{"compound": "Pb2KC2O6F", "space_group": "P6_3/mmc", "method": "HSE06+D3", "unit-cell volume [Å³]": 341.9, "number of formula units Z": 2}
{"compound": "YCd2SrTe4", "space_group": "Cmmm", "method": "r2SCAN", "unit-cell volume (16 atoms) [Å³]": 509.9, "volume per atom [Å³]": 31.87}
{"compound": "Mg6Y6PdPtAg2Al2", "space_group": "P-6", "method": "PBEsol", "unit-cell volume [Å³]": 401.5, "number of atoms in the cell": 18}
{"compound": "Cu2ZnSiSe2Te2", "space_group": "Fmm2", "method": "PET-MAD-S 1.6+D3(BJ) (machine-learned potential)", "unit-cell volume [Å³]": 747.9, "number of formula units Z": 4}
{"compound": "C5H12ClNO", "space_group": "P2_1/c", "method": "r²SCAN+rVV10", "unit-cell volume [Å³]": 652.0, "number of formula units Z": 4}
{"compound": "BiLaCs2Te4", "space_group": "P2/m", "method": "r2SCAN", "unit-cell volume (Z = 1) [Å³]": 342.3, "volume per atom [Å³]": 42.79}
{"compound": "muriate of potash (KCl)", "space_group": "F-43m", "method": "PBEsol+D3", "unit-cell volume [Å³]": 324.7, "number of formula units Z": 4}
{"compound": "CdNa2GeO4", "space_group": "Pmm2", "method": "MACE-MPA-0 (machine-learned potential)", "unit-cell volume [Å³]": 96.26, "number of atoms in the cell": 8}
{"compound": "Cu4Nb", "space_group": "C2/m", "method": "r2SCAN", "unit-cell volume [Å³]": 514.4, "number of atoms in the cell": 40, "volume per atom [Å³]": 12.86}
{"compound": "GeBiSbSe4", "space_group": "R3m", "method": "rev-vdW-DF2", "unit-cell volume (hexagonal axes) [Å³]": 558.1, "number of atoms in the cell": 21}
{"compound": "Zr3SbO8", "space_group": "P1", "method": "r2SCAN", "unit-cell volume (Z = 2) [Å³]": 290.6}
{"compound": "Sn3SSeTe", "space_group": "Imm2", "method": "PET-OMat-S (machine-learned potential)", "unit-cell volume [Å³]": 345.5, "number of atoms in the cell": 12}
{"compound": "ZnMgSeTe", "space_group": "R3m", "method": "PET-MAD-S 1.6 (machine-learned potential)", "unit-cell volume (hexagonal axes) [Å³]": 331.3, "number of atoms in the cell": 12}
{"compound": "Au2NiIn", "space_group": "I4/mmm", "method": "PBEsol", "unit-cell volume (Z = 2) [Å³]": 128.8}
{"compound": "AgMg2Li", "space_group": "Fm-3m", "method": "r2SCAN", "unit-cell volume [Å³]": 293.0, "number of atoms in the cell": 16, "volume per atom [Å³]": 18.31}
{"compound": "InCu5", "space_group": "P-62m", "method": "MS-B86bl", "unit-cell volume [Å³]": 78.02, "number of formula units Z": 1}